First-principles data

r²SCAN run on TiMnB (space group P-62m) finished: real part of the relative permittivity at 633 nm = 1.5, imaginary dielectric function ε2(633 nm) = 24
r²SCAN run on Sc₂AgSn (space group Fm3̄m) finished: real part of the relative permittivity at 633 nm = -0.42, imaginary dielectric function ε2(633 nm) = 15
r²SCAN run on Ta₄NbRu (space group P4/mmm) finished: real part of the relative permittivity at 633 nm = -5.4, imaginary dielectric function ε2(633 nm) = 26
r²SCAN run on Au₅SnGe (space group P4/mmm) finished: real part of the relative permittivity at 633 nm = -12, imaginary dielectric function ε2(633 nm) = 22
r²SCAN run on Hf₄In₂CN (space group P3̄m1) finished: real part of the relative permittivity at 633 nm = 3.8, imaginary dielectric function ε2(633 nm) = 19
r²SCAN run on Y₄Ru₂Rh (space group R3̄m) finished: real part of the relative permittivity at 633 nm = -4.5, imaginary dielectric function ε2(633 nm) = 16
r²SCAN+rVV10 run on Bi3AuSe2 (space group P-3m1) finished: real part of the relative permittivity at 633 nm = -12, imaginary dielectric function ε2(633 nm) = 42
r²SCAN+rVV10 run on In₃Se (space group Imm2) finished: real part of the relative permittivity at 633 nm = 1.7, imaginary dielectric function ε2(633 nm) = 23